According to DFT-r2SCAN, monoclinic Zn2GeN2 (P2_1) has a net moment of 0.00 μB per formula unit.

According to DFT-HSE06, rhombohedral MnRh3O8 (R-3m) (remark: another spin order may be lower) has a net magnetic moment of 2.18 μB/formula unit.

According to HSEsol, orthorhombic NaCdAs (Pbca) has a magnetic moment of 0.00 μB/formula unit.

According to DFT-PBEsol, cubic MoBr3 (Pm-3m) (remark: not the ground state; doubtful) has a magnetic moment of 2.88 μB per formula unit.

According to r²SCAN+rVV10, hexagonal Li4Sr3CaAs4 (P6_3mc) has a total spin moment of 0.00 μB/formula unit.

At the vdW-DF2 level, monoclinic Ag2VGaO4 (C2/m) shows a total magnetic moment of 0.00 μB per formula unit.

At the HSEsol level, trigonal Ca7BeTi8Te8O48 (P312) shows a total magnetic moment of 0.00 μB per formula unit.

According to TPSS, cubic Ti2Pt6B (Fm-3m) (remark: another spin order may be lower) has a magnetic moment per formula unit of 2.80 μB.

At the DFT-PBE level, PtNi2 (C2/m) shows a total magnetic moment of 1.73 μB per formula unit.

At the r²SCAN+rVV10 level, NbTeI (Cm) shows a magnetic moment per formula unit of 0.00 μB.

At the DFT-r2SCAN level, trigonal RbBe2F5 (P321) shows a magnetic moment of 0.00 μB/formula unit.

According to DFT-r2SCAN, tetragonal Re2MnB2 (P4/mbm) has a total magnetic moment of 0.00 μB per formula unit.

According to DFT-r2SCAN, tetragonal SrEu4Mg (P4/mmm) (remark: another spin order may be lower) has a net moment per formula unit of 31.45 μB.

According to LDA+U, tetragonal NiSiBr6 (P4/mmm) (remark: doubtful; another spin order may be lower) has a total magnetic moment of 1.67 μB/formula unit.

At the r²SCAN+rVV10 level, orthorhombic TlCuHfSe3 (Cmcm) shows a total magnetic moment of 0.00 μB per formula unit.

According to DFT-r2SCAN, triclinic Cr3O8 (P-1) has a net moment of 0.00 μB/formula unit.